Computed values

[r2SCAN+U] PuCs2O2Cl4 [C2/m]: total spin moment = 2.00 μB/formula unit
[hybrid DFT (HSE06)] Mn2ZnGa [I4/mmm]: magnetic moment = 0.00 μB/formula unit
[DFT (r2SCAN)] Zr2BS [P6_3/mmc]: magnetic moment = 0.00 μB per formula unit
[DFT (r2SCAN)] SrPdSnF [P4/nmm]: magnetic moment = 0.00 μB/formula unit
[DFT (r2SCAN)] WSrO3 [Pm-3m]: total magnetic moment per formula unit = 0.00 μB
[r2SCAN+rVV10] GaNiSr2 [R3m]: magnetic moment per formula unit = 0.00 μB
[DFT (r2SCAN)] Ga24RhNb7 [P4/mmm]: total magnetic moment = 0.00 μB per formula unit
[r2SCAN+rVV10] OsTe2 [Pa-3]: total magnetic moment = 0.00 μB/formula unit